Computed values

Within derived from AMSET without the carriers' screening of phonons (r2SCAN's bands fitted to HSE06's, with spin-orbit coupling), and from the phonons' Boltzmann equation (r2SCAN), Mg3SeS2 in P-3m1 (temperature: 600, bands: hse06, carriers: holes, doping: 19) is found to have a ZT_max (p-type, T = 600 K, κ_ph scaled from 300 K) of 0.0415.

Within derived from AMSET without the carriers' screening of phonons (r2SCAN's bands fitted to HSE06's, with spin-orbit coupling), and from the phonons' Boltzmann equation (r2SCAN), Ag2BGaS4 in I-4, no. 82 is found to have a ZT_max (p-type, T = 600 K, κ_ph scaled from 300 K) of 0.91.

Cd3SeTe2 in Imm2, no. 44 (temperature: 600, bands: hse06, carriers: holes, doping: 19) was studied in derived from AMSET without the carriers' screening of phonons (r2SCAN's bands fitted to HSE06's, with spin-orbit coupling), and from the phonons' Boltzmann equation (r2SCAN+rVV10), where its ZT_max (p-type, T = 600 K, κ_ph scaled from 300 K) equals 0.292.